monoclinic Nb5 Se8 Sr1 in C2/m; r2SCAN meta-GGA; ΔE_hull 110 meV atom⁻¹; cohesive energy (E_coh) 4.99 eV/atom; total density of states (TDOS) at EF 0.25 per eV per atom; γ_band 8.4 mJ/(mol K²); mass density 6.68 g/cm³
Y3Mg2RhIr2Zn in Amm2; r2SCAN meta-GGA; ΔE_hull 13 meV atom⁻¹; cohesive energy (E_coh) 4.82 eV/atom; total density of states (TDOS) at EF 0.48 per eV per atom; γ_band 10.26 mJ/(mol K²); mass density 8.06 g/cm³; heat of formation with spin-orbit effects included -0.698 eV/atom
LaSc5Ru4 in P4/mmm; r2SCAN meta-GGA; ΔE_hull 45 meV atom⁻¹; cohesive energy (E_coh) 5.41 eV/atom; total density of states (TDOS) at EF 0.73 per eV per atom; γ_band 17.3 mJ/(mol K²); mass density 6.64 g/cm³
cubic Co2 Mg1 Ti1 in Fm-3m; r2SCAN meta-GGA; ΔE_hull 86 meV atom⁻¹; cohesive energy (E_coh) 4.08 eV/atom; total density of states (TDOS) at EF 0.37 per eV per atom; γ_band 3.52 mJ/(mol K²); mass density 5.98 g/cm³
tetragonal Co4 Cr1 Mn3 in I4/mmm; r2SCAN meta-GGA; ΔE_hull 95 meV atom⁻¹; cohesive energy (E_coh) 4.07 eV/atom; total density of states (TDOS) at EF 0.49 per eV per atom; γ_band 9.12 mJ/(mol K²); mass density 7.92 g/cm³
tetragonal Ag1 Ba1 Fe1 Gd1 O5 in P4mm; r2SCAN+U; ΔE_hull 80 meV atom⁻¹; total density of states (TDOS) at EF 0.06 per eV per atom; γ_band 1.26 mJ/(mol K²); mass density 7.09 g/cm³
cubic Ag1 Au2 La1 in Fm-3m; r2SCAN meta-GGA; ΔE_hull 43 meV atom⁻¹; cohesive energy (E_coh) 4.03 eV/atom; total density of states (TDOS) at EF 0.36 per eV per atom; γ_band 3.40 mJ/(mol K²); mass density 11.76 g/cm³; heat of formation with spin-orbit effects included -0.608 eV/atom
rhombohedral Ga8 Ge1 Pt6 in R-3; r2SCAN meta-GGA; ΔE_hull 52 meV atom⁻¹; cohesive energy (E_coh) 4.63 eV/atom; total density of states (TDOS) at EF 0.19 per eV per atom; γ_band 6.6 mJ/(mol K²); mass density 12.07 g/cm³; heat of formation with spin-orbit effects included -0.558 eV/atom